Calculated properties

We ran r²SCAN on Ga2ZnBa2 (space group Immm) (remark: metallic, and in good metals electrons carry most of the heat) and found that its bulk-to-shear modulus ratio is 2.65, its longitudinal elastic wave velocity (v_l) is 3.03 km/s, its transverse acoustic velocity is 1.52 km/s, its mean sound velocity v_m is 1.70 km/s, its T_Debye is 162 K and its amorphous limit of the lattice thermal conductivity is 0.35 W m⁻¹ K⁻¹.
When InZn2Mg (space group Amm2) is calculated with r²SCAN, the spectral extent of optical hyperbolicity is 0.00 eV and the mean ε2 over 800–2500 nm (interband only, no Drude term) is 47.
When Cu3AsS2Se2 (space group C2) is calculated with MS1, the DOS near E_F (about ±0.2 eV) is 0.161 states/eV per atom.
When a N_Se center in Ba2AsSe3Br (space group Pnma) (site 8d at 0.21 0.0 0.42) is calculated with r2SCAN+rVV10 with HSE06 band edges, the unpaired-electron count n_unp at a net charge of +1 is 0.00, the unpaired-electron count n_unp at a net charge of 0 is 1 and the unpaired-electron count n_unp at a net charge of -1 is 0.00.